[r²SCAN+SOC] ZrSe5 (Cmcm, #63), conduction electrons (remark: The undoped crystal's own electrons and holes change the coefficient by 10 μV/K or more up to 10¹⁸ per cm³ at 300 K, up to 10¹⁹ at 600 K and up to 10²⁰ at 900 K, and the second set's often at heavier doping and lower temperature too. Those values hang on the gap, and on giving electrons and holes the same relaxation time. r2SCAN usually makes a gap too narrow. HSE06 gives these bands a gap of 0.19 eV): S at carrier concentration 1e+18 cm⁻³ and T = 300 K = -218 μV K⁻¹, S at carrier concentration 1e+19 cm⁻³ and T = 300 K = -209 μV K⁻¹, S at carrier concentration 1e+20 cm⁻³ and T = 300 K = -75 μV K⁻¹, S at carrier concentration 1e+21 cm⁻³ and T = 300 K = -16 μV K⁻¹
[HSE06+SOC] ZrOsSi (Pnma), holes: S at carrier concentration 1e+18 cm⁻³ and T = 300 K = 75 μV K⁻¹, S at carrier concentration 1e+19 cm⁻³ and T = 300 K = 106 μV K⁻¹, S at carrier concentration 1e+20 cm⁻³ and T = 300 K = 52 μV K⁻¹, S at carrier concentration 1e+21 cm⁻³ and T = 300 K = 57 μV K⁻¹